Calculated properties

Formula & Space group & Case & Functional & Remark & Net magnetic moment [μB/atom] & observed \\
\hline
Sc$_5$Pt$_4$Si$_6$ & Immm & - & r2SCAN & - & 0.00 & - \\
Al4Cr5Se12 & P2/m & - & r2SCAN+rVV10 & the magnetic order is undecided & 0.86 & - \\
SO & P3$_1$ & - & r2SCAN+rVV10 & - & 0.00 & - \\
Pt2TiGa & I4/mmm & - & r2SCAN & - & 0.21 & - \\
HgCr$_2$S$_4$ & Fd-3m & - & B3LYP & - & 0.86 & saturation moment per atom 0.757 μB (spinel, 4 K) \\
Ag$_4$MgMo$_2$Te$_8$O$_{24}$ & P1 & - & r2SCAN+U & - & 0.00 & - \\
MoCoPt$_2$ & Pmm2 & spins parallel & r2SCAN & - & 0.63 & - \\
TaNb$_8$Ge & R-3m & - & r2SCAN & - & 0.00 & - \\